Simulation summary

At the MACE-MPA-0 (machine-learned potential) level, tetragonal Ba<sub>4</sub>SbTe<sub>2</sub>Cl (I4/mmm) shows a unit-cell volume (16 atoms) of 689.0 Å³.
At the TM level, monoclinic GaAlNAs (Cc) shows a cell volume of 251.8 Å³ and a number of formula units Z of 4.
At the r2SCAN level, CePd2Zn9 (I4_1/amd) shows a cell volume of 758.9 Å³ and a number of atoms in the cell of 48.
According to WC, SbAlF6 (R-3) has a unit cell volume (hexagonal axes) of 316.0 Å³, a number of atoms in the cell of 24 and a volume per atom of 13.17 Å³.
According to PBEsol, tetragonal AlB<sub>4</sub>N<sub>5</sub> (I-4m2) has a unit cell volume (20 atoms) of 133.8 Å³.
At the r2SCAN+rVV10 level, rhombohedral PtP<sub>2</sub>S<sub>6</sub> (R3) shows a volume of the unit cell (hexagonal axes) of 558.6 Å³ and a number of atoms in the cell of 27.
According to LDA, rhombohedral Pb<sub>2</sub>ZnSnTe<sub>4</sub> (R-3m) has a unit cell volume (hexagonal axes, Z = 3) of 702.8 Å³.
According to PET-OMAD-S (machine-learned potential), hexagonal Ba<sub>3</sub>SnN (P6<sub>3</sub>/mmc) has a unit cell volume (10 atoms) of 334.1 Å³ and a volume per atom of 33.41 Å³.
According to r2SCAN, SrPb2In2O8 (P21/m) has a cell volume V (Z = 2) of 383.0 Å³.
According to r2SCAN, rhombohedral AgHF<sub>2</sub> (R-3m) has a volume of the unit cell (hexagonal axes, Z = 3) of 167.7 Å³.
At the r2SCAN+rVV10 level, monoclinic PdSiSeS<sub>2</sub> (C2/m) shows a cell volume V (Z = 4) of 434.6 Å³ and a volume per atom of 21.73 Å³.
At the PBEsol level, MgInP2C2 (Pmm2) shows a cell volume (Z = 1) of 99.47 Å³ and a volume per atom of 16.58 Å³.
According to GFN1-xTB (tight binding), rhombohedral Ti<sub>3</sub>NbC<sub>4</sub> (R-3m) has a unit-cell volume (hexagonal axes, Z = 3) of 224.9 Å³.
At the r2SCAN level, triclinic ZrVO<sub>3</sub>(PO<sub>4</sub>) (P-1) shows a cell volume of 350.2 Å³ and a number of atoms in the cell of 20.
At the PBE level, tetragonal GeSi<sub>3</sub>O<sub>8</sub> (P-4m2) shows a conventional cell volume of 218.7 Å³, a number of formula units Z of 1 and a volume per atom of 18.23 Å³.
At the MACE-MPA-0 (machine-learned potential) level, trigonal BSbO<sub>4</sub> (P3<sub>1</sub>21) shows a volume of the conventional unit cell (Z = 3) of 219.2 Å³.
At the r2SCAN level, monoclinic (NS<sub>2</sub>F<sub>4</sub>)(AsF<sub>6</sub>) (P2<sub>1</sub>) shows a volume of the unit cell of 449.1 Å³, a number of formula units Z of 2 and a volume per atom of 16.04 Å³.
According to MACE-MPA-0 (machine-learned potential), monoclinic LaCoB<sub>2</sub> (Cc) has a unit-cell volume (Z = 4) of 233.7 Å³.
According to PBEsol, orthorhombic Cs<sub>2</sub>AgPbBr<sub>3</sub>Cl<sub>3</sub> (Fmm2) has a unit cell volume (Z = 4) of 1283 Å³.
At the r2SCAN-L level, Pd shows a unit cell volume of 61.09 Å³ and a number of atoms in the cell of 4.
At the r2SCAN level, cubic Ge<sub>7</sub>C (P-43m) shows a unit cell volume of 158.5 Å³ and a number of formula units Z of 1.
At the PBEsol level, SrEuAu2Zn4Ge2 (Amm2) shows a volume of the conventional unit cell (20 atoms) of 392.0 Å³.
At the rigid-ion Morse (force field) level, orthorhombic ZrO<sub>2</sub> (Pbcn) shows a volume of the unit cell of 151.6 Å³ and a number of formula units Z of 4.
According to PET-OMat-S (machine-learned potential), cubic Zn<sub>4</sub>SeS<sub>3</sub> (P-43m) has a unit cell volume of 168.1 Å³, a number of formula units Z of 1 and a volume per atom of 21.02 Å³.